DFT results

Compound  Space group  Method  Remark  Calculated electron–hole binding energy counted in the optical gap E$_{opt}$ [eV]
ordered Mg$_{0.25}$Zn$_{0.75}$Se  I$\bar{4}$2m, #121  the Wannier-Mott model (on r2SCAN's masses and permittivity)  by the Wannier-Mott model  0.04